Calculations on orthorhombic RbCuO$_{2}$ (space group No. 63) with r²SCAN with independent particles and HSE06's gap, where absorption reaches 1 per μm (remark: by direct transitions alone, 0.48 eV above the indirect gap) yield a threshold energy hν for an absorption coefficient of 1 per micron of 3.50 eV.